Calculated properties

AgAu$_2$ in P$\bar{3}$m1 by r²SCAN → real part of the dielectric function at 633 nm -14, imaginary part of the relative permittivity at 633 nm 3.1
Y4NiCu3 in Pmm2 by r²SCAN → real part of the dielectric function at 633 nm -6.8, imaginary part of the relative permittivity at 633 nm 15
TbNiAl4 in Cmcm by r²SCAN → real part of the dielectric function at 633 nm 0.79, imaginary part of the relative permittivity at 633 nm 23
Ni$_9$SnSi$_2$ in P4/mmm by r²SCAN → real part of the dielectric function at 633 nm -15, imaginary part of the relative permittivity at 633 nm 27
CaRh$_3$ in C2/m by r²SCAN → real part of the dielectric function at 633 nm -14, imaginary part of the relative permittivity at 633 nm 26
Mg$_2$IrZn in Pmmn by r²SCAN → real part of the dielectric function at 633 nm -6.8, imaginary part of the relative permittivity at 633 nm 20
ordered Hf$_{0.5}$Zr$_{0.5}$B$_2$ in P6/mmm by r²SCAN → real part of the dielectric function at 633 nm 3.1, imaginary part of the relative permittivity at 633 nm 22
ScNb$_2$Pd$_9$ in I4/mmm by r²SCAN → real part of the dielectric function at 633 nm 15, imaginary part of the relative permittivity at 633 nm 27